Compound, Symmetry, System, Method, Remark, Result
cubic CsCl(110)/tetragonal AlGaAs2(100) [zincblende (110)] interface, -, -, r2SCAN+rVV10, -, ideal work of separation (W_sep) 0.32 J m⁻²; minimum distance across the interface d_min 2.87 Å; interface dipole barrier -2.84 eV
(11-20) rhombohedral Pt2CuZn surface, "R-3m, #166", 8.3 Å thick layer, DFT (PBEsol), -, E_vac − EF 4.85 eV
tetragonal ordered Mg0.2Cd0.8O, "I-4, #82", -2.25% strain applied along the [001] axis, PBEsol+D3(BJ), -, calculated E_gap 0.23 eV
SrCoRhO6, P1, -, r2SCAN+U, -, average spin moment per Co atom including induced moments 1 Bohr magnetons; average spin moment per Rh atom including induced moments 3 Bohr magnetons
orthorhombic Ag(O2)F, "Cmcm, #63", -, r2SCAN+rVV10, -, stiffness matrix element C44 8.6 GPa; stiffness matrix element C55 4.8 GPa; stiffness matrix element C66 3.9 GPa
orthorhombic TiAgGa, "Amm2, #38", fixed ScAgGa cell, HSE06 hybrid DFT, -, calculated E_gap 0.00 eV
FrCoO2, Cmcm, -, r2SCAN+U, -, Co-projected spin moment magnitude from a calculation with spin-orbit coupling 1.72 Bohr magnetons
hexagonal ScTi2B6, "P6/mmm, #191", -, r2SCAN meta-GGA, -, stiffness matrix element C11 630 GPa; stiffness matrix element C12 51.1 GPa; stiffness matrix element C13 86.0 GPa; stiffness matrix element C33 441 GPa; stiffness matrix element C44 241 GPa
tetragonal SrRhPdGe2, "P4/nmm, #129", -, r2SCAN meta-GGA, "metallic, and in good metals electrons carry most of the heat", bulk modulus divided by modulus of rigidity 2.25; longitudinal elastic wave velocity (vl) 4.61 km s⁻¹; shear sound velocity 2.44 km s⁻¹; average sound velocity 2.72 km s⁻¹; Debye temperature (ΘD) 303 K; minimum lattice thermal conductivity 0.74 W m⁻¹ K⁻¹
Co2Ag2Ru, I4mm, -, HSE06 hybrid DFT, -, density of states within about 0.2 eV of the Fermi energy 0.262 states/eV per atom; spin polarisation near the Fermi level -9.76 %; largest on-site spin moment 2.106 Bohr magnetons
2H-CuAlO2, -, Al_Cu defect, HSE06 hybrid DFT, -, ε(+2/+1) − Ev 0.93 eV; Ec − ε(+2/+1) 2.57 eV; ε(+1/0) − Ev 1.70 eV; donor ionization energy (+1/0) 1.79 eV; acceptor ionization energy (0/-1) 3.01 eV; Ec − ε(0/-1) 0.49 eV
orthorhombic SrZrSe3, "Pnma, #62", -, r2SCAN + SOC, "The undoped crystal's own electrons and holes change the coefficient by 10 μV/K or more up to 10¹⁸ per cm³ at 600 K and up to 10¹⁹ at 900 K, and the second set's often at heavier doping and lower temperature too. Those values hang on the gap, and on giving electrons and holes the same relaxation time. r2SCAN usually makes a gap too narrow. HSE06 gives these bands a gap of 0.69 eV", Seebeck coefficient α at room temperature without doping 88 uV/K; Seebeck coefficient α at 600 K without doping 28 uV/K; Seebeck coefficient α at 900 K without doping 8 uV/K
tetragonal WO3, "P-421m, #113", (100)-plane biaxial strain: -0.75%, r2SCAN+rVV10, "doubtful: the cells may differ in a second way, such as a distortion that only some of them made, so their differences needn't come from the stated change", strain energy Es -4.435 meV atom⁻¹
C16H15IN2, P-1, -, r2SCAN + SOC, -, spin splitting of the valence band 0.00 meV; spin-splitting coefficient αVB 0.00 eV Å; conduction-electron spin splitting 0.00 meV; spin-splitting coefficient αCB 0.00 eV Å
"rhombohedral KSmS2(10-14)/cubic Si(110) interface, lattice match 2", -, -, r2SCAN+rVV10, -, ideal work of separation (W_sep) 0.784 J m⁻²; minimum distance across the interface d_min 2.25 Å; interface dipole barrier -1.90 eV
orthorhombic TlGaSb2O8, "Cmmm, #65", -, r2SCAN meta-GGA, -, occupation n_4p per Ga atom 0.7; DOS-weighted average of E − E_VBM over occupied Ga 4p states -3.94 eV; occupation n_5s per Sb atom 0.7; DOS-weighted average of E − E_VBM over occupied Sb 5s states -8.35 eV; occupation n_5p per Sb atom 1.1; DOS-weighted average of E − E_VBM over occupied Sb 5p states -4.75 eV
monoclinic Rb4Pb9, "P21/m, #11", -, r2SCAN meta-GGA, -, heat of formation -0.28 eV per atom
orthorhombic NiZn2, "Cmcm, #63", -, r2SCAN meta-GGA, -, unscreened free-electron (Drude) plasma energy 6.38 eV; smallest eigenvalue of the unscreened plasma frequency tensor 5.00 eV; lowest plasmon energy 13.06 eV; −ε1/ε2 at 633 nm 0.42; αs (opaque sample) 35 %; luminous transmittance of a 10 nm thick film 29 %
EuBr2, P4/n, -, r2SCAN+rVV10, -, europium phonon band centre 78 cm-1; bromine phonon band centre 100 cm-1
Sc6RuIn2, P-62m, -, r2SCAN meta-GGA, -, wavelength of the reflectance dip 520 nm; reflectivity at the dip 40 %
monoclinic Mn2O(PO4), "C2/c, #15", -, r2SCAN+U, -, avg. Bader charge (Mn) 1.73 e; avg. Bader charge (P) 3.88 e; avg. Bader charge (O) -1.47 e
Cmc21 MoP2(010) on P43212 ZnP2(001), -, -, r2SCAN+rVV10, -, minimum distance across the interface d_min 2.29 Å; interface dipole barrier 0.32 eV
trigonal NaBaLaCl6, "P-31c, #163", -, r2SCAN+rVV10, -, avg. Bader charge (Na) 0.88 e; avg. Bader charge (Ba) 1.65 e; avg. Bader charge (La) 2.13 e; avg. Bader charge (Cl) -0.78 e
monoclinic PbHgIn2I4, "C2/m, #12", -, r2SCAN+rVV10, -, electron effective mass m* 0.33 m0